Computed values

Formula & Space group & System & Theory & Remark & Result \\
\hline
CrRh$_{3}$ & P6$_{3}$/mmc & - & DFT (r2SCAN) & - & min. optical phonon freq. at Γ (imag. as negative) 99.29 1/cm \\
NbSi$_{6}$Ti$_{2}$ & C222 & neutral Nb-on-Si antisite (NbSi) (10-fold site), pure-element reservoirs, 36-atom supercell & hybrid DFT (HSE06) & doubtful: it includes the strain energy of another functional's geometry & defect formation energy 2.0 eV \\
Chevrel-phase Mo$_{3}$S$_{4}$ & - & T = 300 K & DFT (r2SCAN) & - & lattice thermal conductivity 5.6 W m-1 K-1; isotopically pure κ$_{ph}$ 5.7 W m-1 K-1; lattice thermal conductivity κ$_{L}$ for 100 nm grains 3.5 W m-1 K-1; lattice thermal diffusivity (D$_{lat}$) 3.0 mm²/s; volumetric heat capacity at constant volume 1.88 MJ/(m³ K); heat-capacity-weighted anharmonic linewidth-to-frequency ratio in percent 0.91 \\
K5PS & P4/mmm & - & SevenNet-l3i5 (machine-learned potential) & - & Voigt–Reuss–Hill shear modulus 9.56 GPa; Young's modulus (Voigt–Reuss–Hill average) 24.14 GPa; elastic constant C$_{11}$ 31.83 GPa; elastic constant C$_{12}$ 8.39 GPa; elastic constant C$_{13}$ 11.92 GPa; elastic constant C$_{33}$ 24.65 GPa \\